Computed values

## (In<sub>x</sub>La<sub>1−x</sub>)<sub>2</sub>O<sub>3</sub> (x = 0.625) in Ia-3, disordered solid solution
DFT-HSE06 results
theoretical band gap with spin-orbit coupling: 3.24 eV

## Sc3P2 in Pnma, (001) surface, ending in half a plane of P over Sc, Sc, P, Sc, Sc, P, Sc, Sc and 2 P
DFT-r2SCAN results
surface energy: 1.21 J/m2

## Sc4PtAu3 in Pmmm
DFT-r2SCAN results
plasma frequency: 5.47 eV
rms Fermi velocity: 6.11 ×10⁵ m/s
resistivity times mean free path: 10.6 ×10⁻¹⁶ Ω m²
lowest plasma frequency: 5.32 eV
highest plasma frequency: 5.74 eV
resistivity times mean free path along best axis: 9.31 ×10⁻¹⁶ Ω m²

## cubic Sc<sub>2</sub>MgAl in Fm-3m
DFT-r2SCAN results
nearest neighbours (Sc–Al): 3.00 Å
nearest neighbours (Sc–Mg): 3.00 Å

## monoclinic Sr<sub>6</sub>TeSe<sub>2</sub>S<sub>3</sub> in C2/m, at 600 K
r2SCAN+rVV10 results
frequency below which heat is carried in 100 nm grains (50%): 58 cm-1
frequency below which heat is carried in 100 nm grains (90%): 113 cm-1

## tetragonal BaPdPtSb<sub>2</sub> in I4/mmm
PBEsol + spin-orbit coupling results
resistivity at 300 K (a): 42 μΩ cm
resistivity at 300 K (c): 110 μΩ cm

## Ca4MnFe3O10 in P21/c
r2SCAN+U shifted to the HSE06 gap results
onset of direct absorption at 1 per μm: 3.18 eV
theoretical onset above band gap: 0.53 eV
onset of direct absorption at 10 per μm: 3.99 eV
direct absorption at 589 nm: 0.00 per μm
efficiency of an ideal solar cell 0.5 μm thick by direct absorption: 3.7 %

## orthorhombic Pt<sub>4</sub>Zn<sub>3</sub>Ga in Pmmm
DFT-PBEsol results
phonon-limited resistivity at 300 K along the best direction, with spin-orbit coupling: 4.15 μΩ cm
ratio of the highest to the lowest resistivity by direction, with spin-orbit coupling: 1.88
phonon-limited resistivity at 77 K by Ziman's formula, with spin-orbit coupling: 1.18 μΩ cm
rise of the phonon-limited resistivity with temperature at 300 K, with spin-orbit coupling: 0.346 % per K
Drude lifetime of the electrons at 300 K, with spin-orbit coupling: 19.5 fs
plasma energy in PBEsol, with spin-orbit coupling: 6.62 eV

## La3RhSn in Pnma
DFT-r2SCAN results
energy of formation: -0.73 eV/atom

## orthorhombic CaTiN<sub>2</sub> in Pmmn, Ca–Ti exchange defect, charge: 0
DFT-r2SCAN results
energy to exchange two nearby atoms: 3.04 eV

## trigonal BaNi(PO<sub>4</sub>)<sub>2</sub> in P-3
r2SCAN+U results
field gradient Vzz (Ba): 7.90 ×10²¹ V/m²
field gradient's asymmetry (Ba): 0.00
quadrupole coupling size (Ba): 45.1 MHz
highest NQR line (Ba): 22.5 MHz
field gradient Vzz (Ni): -1.25 ×10²¹ V/m²
field gradient's asymmetry (Ni): 0.00

## monoclinic CsK<sub>3</sub>In<sub>2</sub>Cl<sub>6</sub> in C2/m
r2SCAN+rVV10 results
field gradient Vzz (Cs): -5.34 ×10²¹ V/m²
field gradient's asymmetry (Cs): 0.30
quadrupole coupling size (Cs): 0.443 MHz
highest NQR line (Cs): 0.094 MHz
field gradient Vzz (In): -2.03 ×10²¹ V/m²
field gradient's asymmetry (In): 0.24

## orthorhombic Ag<sub>5</sub>In in Amm2
DFT-r2SCAN results
permittivity at 633 nm (ε1): -20
permittivity at 633 nm (ε2): 10

## Hf3Si2 on InGaAs2(110)
DFT-r2SCAN results
interface energy: 0.82 J/m²

## orthorhombic TlAg<sub>2</sub>PdF<sub>8</sub> in Cmmm
DFT-r2SCAN results
sizes of spin moments (with spin-orbit coupling, Pd): 0.69 μB

## monoclinic Ba<sub>2</sub>In<sub>2</sub>O<sub>5</sub> (barium indate) in C2/c, (10-1)-oriented surface, top layer In<sub>2</sub>O<sub>3</sub>, then Ba<sub>2</sub>O<sub>2</sub>, from the bulk band edges
DFT-r2SCAN results
surface electron affinity: 4.44 eV

## tetragonal ScCo<sub>4</sub>Sn<sub>2</sub>Ge<sub>4</sub> in I-42m
DFT-HSE06 results
density of states within about 0.4 eV of the Fermi level: 0.336 states/eV per atom

## CoRuP4 in P2/m
DFT-r2SCAN results
permittivity at 633 nm (ε1): 19
permittivity at 633 nm (ε2): 9.7

## tetragonal Zr<sub>2</sub>PdH<sub>2</sub> in I4/mmm
DFT-r2SCAN results
lowest optical phonon at the zone centre (negative if imaginary): 125.8 cm⁻¹

## LaSb5O12 in R-3m, N on O's site, site 18h at 0.13 0.87 0.72
r2SCAN with HSE06 band edges results
zero phonon line (electron capture at charge 0): 2.61 eV
relaxation energy (electron capture at charge 0): 0.96 eV
mean phonon energy (electron capture at charge 0): 51 meV
lower bound on the Huang Rhys factor (electron capture at charge 0): 18.9
classical barrier to nonradiative capture (electron capture at charge 0): 0.72 eV
emission peak if radiative (electron capture at charge 0): 1.65 eV

## amorphous B36Ge34Si30 oxide
r2SCAN with HSE06's shift results
remark: a learned potential made the glass
theoretical Tauc gap: 5.876 eV
refractive index at 633 nm: 1.518

## rhombohedral Ba<sub>2</sub>Mg(BO<sub>3</sub>)<sub>2</sub> in R-3m, O<sub>i</sub> defect
r2SCAN with HSE06 band edges results
remark: further charges may be stable
emission width at 300 K (electron capture at charge -1): 0.85 eV

## rhombohedral Ni<sub>5</sub>Ta<sub>3</sub>O<sub>12</sub> in R3c
DFT-r2SCAN results
theoretical band gap: 0.00 eV

## monoclinic Ca<sub>6</sub>P<sub>2</sub>NBr<sub>3</sub> in C2/m
r2SCAN+rVV10 results
volume: 24.5 Å³/atom

## MnRuIrAl in F-43m
DFT-r2SCAN results
unscreened plasma energy of free electrons: 3.85 eV
lowest plasmon: 19.95 eV
sunlight absorbed by an opaque piece: 46 %
daylight through a 10 nm film: 18 %
mean interband ε2 from 800 to 2500 nm: 22

## tetragonal BaSrTi<sub>2</sub>O<sub>6</sub> (BST50) in P4/mmm
DFT-r2SCAN results
percent change of axes for 1 percent of volume (a): 0.33
percent change of axes for 1 percent of volume (c): 0.34

## rhombohedral MgAl<sub>2</sub>Se<sub>2</sub>S<sub>2</sub> in R-3m
r2SCAN+rVV10 results
volume: 22.4 Å³/atom

## tetragonal Sc<sub>4</sub>TiNi<sub>5</sub> in P4/mmm
DFT-r2SCAN results
volume: 15.2 Å³/atom

## monoclinic Cs<sub>3</sub>Tb<sub>2</sub>DyS<sub>6</sub> in C2/m, Mg<sub>Tb</sub> defect
r2SCAN+rVV10 with HSE06 band edges results
remark: 4f levels left out
transition level above valence band (+1/0): 0.54 eV
transition level below conduction band (+1/0): 2.45 eV
transition level above valence band (0/-1): 0.64 eV
transition level below conduction band (0/-1): 2.35 eV

## monoclinic Lu<sub>2</sub>GeO<sub>5</sub> in C2/c
DFT-r2SCAN results
lattice thermal conductivity along a at 300 K by the Boltzmann equation in r2SCAN: 2.80 W/(m K)
lattice thermal conductivity along b at 300 K by the Boltzmann equation in r2SCAN: 2.67 W/(m K)
lattice thermal conductivity along c at 300 K by the Boltzmann equation in r2SCAN: 2.36 W/(m K)
free path beyond which half of the heat is carried at 300 K by the Boltzmann equation in r2SCAN: 24.0 nm
mean lattice thermal conductivity with one isotope of each element at 300 K by the Boltzmann equation in r2SCAN: 2.59 W/(m K)
share of the heat-carrying phonons' scattering that is by four-phonon collisions at 300 K by the Boltzmann equation in r2SCAN: 10.2 %

## 24R-silicon carbide, P<sub>Si</sub> defect, site 3a at 0 0 0.46, in the growth that favours it most
r2SCAN with HSE06 band edges results
formation energy with Fermi level at valence band top (charge +1): -1.40 eV
formation energy with Fermi level at valence band top (charge 0): 1.14 eV

## tetragonal RbKCd<sub>2</sub>As<sub>2</sub> in P4mm, Cd<sub>i</sub><sup>0</sup> defect, 24-atom cell, from the pure elements
DFT-r2SCAN results
defect formation energy: 2.41 eV